Calculated properties

With DFT-r2SCAN, we obtain for orthorhombic CeBS3 (Pna21) (at T = 300 K) a lattice thermal conductivity (a) of 1.0 W/(m K), a lattice thermal conductivity (b) of 1.2 W/(m K) and a lattice thermal conductivity (c) of 1.9 W/(m K).
With DFT-PBEsol, we obtain for trigonal SrAl2C2 (P-3m1) (biaxial ε∥ = +2.4%, (0001) plane) a volume of 14.5 Å³/atom.
With DFT-HSE06, we obtain for orthorhombic Ni5MnO4(BO3)2 (Pmc21) a calculated gap of one spin of 3.76 eV.
With DFT-r2SCAN, we obtain for orthorhombic In2Te2S (Imm2) a bulk modulus of 20 GPa.
Calculations on monoclinic CeCo2Cl8 (C2/c) with r2SCAN+U+rVV10 yield a mean field temperature of 13 K, a Curie Weiss temperature of 6.4 K, a magnon bandwidth of 4.1 meV and a fastest magnon speed of 0.52 km/s.
Calculations on orthorhombic ordered InTe0.5S0.5 (Pmn21) (+2.4% axial strain along [001] at fixed cross-section) with DFT-HSE06 yield a calculated smallest direct gap of 1.747 eV.
With DFT-HSE06, we obtain for Nb2N (R-3m) (at 8 GPa) a lowest optical phonon at the zone centre (negative if imaginary) of 159.2 cm⁻¹.
With DFT-PBEsol, we obtain for the (1 1 0) face of L21 TiFe2Ga (6.1 Å thick film) (remark: doubtful) a surface energy of 2.51 J/m2.
With r2SCAN and HSE06, we obtain for olivine-type Mn2SiS4 (Pnma) a strongest infrared line of 536 cm-1, a strongest infrared line's intensity of 720 km/mol, a total infrared intensity of 3135 km/mol and a highest polar longitudinal frequency of 582 cm-1.
With DFT-r2SCAN, we obtain for monoclinic RbNaAgH3 (P21/m) a hole mass (along b) of 0.55 m_e, a hole mass (at 5° from [101]) of 3.9 m_e and a hole mass (at 5° from [10−1]) of 7.4 m_e.
With r2SCAN with HSE06 band edges, we obtain for a Bi-on-Ba antisite defect (BiBa) in orthorhombic Ba2Bi2O7 (Imma) (Wyckoff site 4a, x = 0, y = 0, z = 0) (remark: further charges may be stable; Its formation energy is below zero at every Fermi level, so either the crystal takes up this defect in bulk, or a competing phase that would limit it isn't listed) a transition level above valence band (+1/0) of 1.42 eV and a transition level below conduction band (+1/0) of 0.01 eV.
Calculations on tetragonal MgPt2In (I4/mmm) with DFT-r2SCAN yield a lattice constant a of 4.183 Å, a lattice constant c of 7.537 Å, a density of 13.33 g/cm³ and a mean distance to the nearest neighbour of 2.815 Å.
With r2SCAN + SOC, we obtain for monoclinic NaSrInAs2 (C2/m) a r2SCAN gap with the coupling of 0.57 eV.
Calculations on orthorhombic LaYNiPd (Amm2) with DFT-r2SCAN yield a colour CIELAB (L*) of 77, a colour CIELAB (a*) of 2, a colour CIELAB (b*) of 2 and a colour CIELAB (C*) of 3.
Calculations on triclinic GaPSe3S (P1) with r2SCAN+rVV10 and r2SCAN (remark: signs depend on the cell's orientation) yield a piezoelectric strain coefficient (d31) of -1.8 pC/N, a piezoelectric strain coefficient (d32) of 1.2 pC/N, a piezoelectric strain coefficient (d33) of 1.3 pC/N, a piezoelectric strain coefficient (d34) of -0.7 pC/N, a piezoelectric strain coefficient (d35) of -1.7 pC/N and a piezoelectric strain coefficient (d36) of 6.3 pC/N.
Calculations on Ag3SbO4 (P4122) with DFT-r2SCAN yield a mean electronic permittivity of 6.06.
With r2SCAN+rVV10, we obtain for R-3m LiRhO2(0001) on F-43m AlP(110) a work of separation of 0.77 J/m², a shortest distance across of 1.86 Å and an interface dipole of -3.39 eV.
With DFT-r2SCAN, we obtain for orthorhombic RbSm2CuS4 (Cmcm) a field gradient Vzz (Rb) of -1.93 ×10²¹ V/m², a field gradient's asymmetry (Rb) of 0.14, a quadrupole coupling size (Rb) of 6.24 MHz, a highest NQR line (Rb) of 3.13 MHz, a field gradient Vzz (Cu) of -2.50 ×10²¹ V/m² and a field gradient's asymmetry (Cu) of 0.64.
Calculations on hexagonal ZrMoP (P-62m) with DFT-r2SCAN yield an elastic constant (C11) of 358 GPa, an elastic constant (C12) of 142 GPa, an elastic constant (C13) of 128 GPa, an elastic constant (C33) of 346 GPa and an elastic constant (C44) of 139 GPa.
Calculations on orthorhombic Ca2GeAs2 (Cmc21) with DFT-r2SCAN yield a hole mass (harmonic mean over directions) of 0.247 m_e.
Calculations on holes in calcite-type InBO3 (R-3c) with HSE06 + SOC yield a Seebeck coefficient at 600 K (doping 1e+18 per cm³) of 803 μV/K, a Seebeck coefficient at 600 K (doping 1e+19 per cm³) of 605 μV/K, a Seebeck coefficient at 600 K (doping 1e+20 per cm³) of 407 μV/K and a Seebeck coefficient at 600 K (doping 1e+21 per cm³) of 212 μV/K.
Calculations on hexagonal Sc3Ru2PdSn3 (P-62m) with DFT-r2SCAN yield a quadrupole coupling size (Ru) of 119 MHz, a highest NQR line (Ru) of 35.7 MHz, a field gradient Vzz (Pd) of 7.29 ×10²¹ V/m², a field gradient's asymmetry (Pd) of 0.00, a quadrupole coupling size (Pd) of 116 MHz and a highest NQR line (Pd) of 34.9 MHz.
With r2SCAN+rVV10, we obtain for the (1 0 1) face of tetragonal ZnSnBi2 (I-42d) a surface energy of 0.56 J/m2.
With DFT-r2SCAN, we obtain for tetragonal YCu4P2 (P42/mnm) a mean Bader charge (Y) of 1.74 e, a mean Bader charge (Cu) of 0.11 e and a mean Bader charge (P) of -1.08 e.
With DFT-r2SCAN, we obtain for a F–Mg defect pair (FO–MgTi) in rutile TiO2 (P42/mnm) (remark: sensitive to the host's soft mode) a binding energy (positive if they attract) (F_O(+1) + Mg_Ti(-2) → F_O–Mg_Ti(-1)) of 0.22 eV.
With r2SCAN+rVV10, we obtain for tetragonal Sr2CaCl6 (P42/mnm) a calculated band gap of 5.94 eV.
With MACE-MPA-0+D3(BJ) (machine-learned potential), we obtain for a freestanding sheet of trigonal MnS2O6F2 (P-3) (layer count 2) a cleavage energy of 0.17 J/m2.
Calculations on tetragonal Rh2AgGa3 (P4/mmm) with AM05 yield an energy of formation of -0.45 eV/atom.
With DFT-r2SCAN, we obtain for orthorhombic ordered Mg0.75Hg0.25O (Cmmm) a mean electron mass of 0.26 m_e.
With DFT-r2SCAN, we obtain for Al3Co/a-SiO2 (remark: a learned potential made the glass) an effective work function of 4.09 eV, a work function of the parted electrode of 4.22 eV and a unrelaxed work of separation of 0.744 J/m².
With DFT-r2SCAN, we obtain for Ba2Ca3Al5Si5 (P-6m2) a colour CIELAB (L*) of 69, a colour CIELAB (a*) of -5, a colour CIELAB (b*) of 3 and a colour CIELAB (C*) of 5.
Calculations on triclinic C8H7BrS2 (P-1) with r2SCAN+D3(BJ)-ATM yield a volume of 12.1 Å³/atom.